Task: estimate the r²SCAN+rVV10 result for Cs2MgHg2Te4 in I222.
Answer: incompressibility 20 GPa

Q: What does DFT-r2SCAN give for FeB3 (iron boride) in P6_3/mmc?
A: The incompressibility is 207 GPa.

Task: estimate the DFT-r2SCAN result for BaYPt2P2 in P-3m1.
Answer: incompressibility 106 GPa

Task: estimate the DFT-r2SCAN result for V2AlC in R3m.
Answer: incompressibility 186 GPa
When V2AlC (MAX 211) is measured, the bulk modulus is 201 GPa (anvil cell compression).

Q: What does r²SCAN+U give for RaNiO2 in Cmcm?
A: The incompressibility is 81 GPa.

Task: estimate the DFT-r2SCAN result for Ca2YPt7P3 (calcium yttrium platinum phosphide) in I-4m2.
Answer: incompressibility 155 GPa

Q: What does r²SCAN+U give for Ni2SiO4 (nickel orthosilicate) in Pnma?
A: The incompressibility is 162 GPa.
As measured, it has a bulk modulus of 165 GPa (olivine, single crystal, 298 K, adiabatic).

Task: estimate the r²SCAN+rVV10 result for Ba2YScS5 (barium yttrium scandium sulfide) in Cmc2_1.
Answer: incompressibility 54 GPa

Task: estimate the DFT-r2SCAN result for Cs3IrH6 (cesium iridium hydride) in Fm-3m.
Answer: incompressibility 24 GPa

Task: estimate the DFT-r2SCAN result for YScAuZn in F-43m.
Answer: incompressibility 88 GPa

Task: estimate the DFT-r2SCAN result for Zr2O (zirconium oxide) in P-31m.
Answer: incompressibility 170 GPa

Q: What does DFT-r2SCAN give for ZnMn2TiO6 (zinc manganese titanium oxide) in R3?
A: The incompressibility is 180 GPa.

Task: estimate the DFT-r2SCAN result for BaMg9Al3 in C2/m.
Answer: incompressibility 43 GPa

Q: What does DFT-r2SCAN give for zirconium tin carbide MAX phase in P6_3/mmc?
A: The incompressibility is 137 GPa.

Task: estimate the r²SCAN+U result for Ni10SnGeO8(BO3)4 in P21/m.
Answer: incompressibility 186 GPa

Q: What does MACE-MPA-0 (machine-learned potential) give for In4Sb3Se in Cmmm?
A: The incompressibility is 45 GPa.